Simulation summary

With r²SCAN, we obtain for MnRb$_{2}$S$_{2}$ (Ibam, no. 72) (remark: not the ground state) a unit cell volume of 599.8 Å³, a number of formula units Z of 4 and a volume per atom of 29.99 Å³. With GGA-PBEsol, we obtain for Ti6AgSb2 (P-62m) a unit cell volume (Z = 1) of 161.0 Å³. Calculations on ZnBiO$_{2}$Br (P4mm, no. 99) with optB86b-vdW yield a unit cell volume of 95.25 Å³ and a number of formula units Z of 1. With MACE-MPA-0 (machine-learned potential), we obtain for CdCu$_{4}$Ca (F$\bar{4}$3m, no. 216) a unit cell volume (24 atoms) of 385.5 Å³. With r²SCAN, we obtain for PbRhY (P$\bar{6}$2m, no. 189) a unit cell volume (Z = 3) of 196.0 Å³. Calculations on Mn$_{5}$GeB$_{2}$ (I4/mcm, no. 140) with r²SCAN yield a unit cell volume of 342.7 Å³, a number of formula units Z of 4 and a volume per atom of 10.71 Å³. With DFT-LDA, we obtain for NaCl-type SnP a unit cell volume of 164.2 Å³, a number of formula units Z of 4 and a volume per atom of 20.52 Å³. Calculations on RuB (P63/mmc) with r2SCAN+SOC yield a unit cell volume (4 atoms) of 40.33 Å³ and a volume per atom of 10.08 Å³.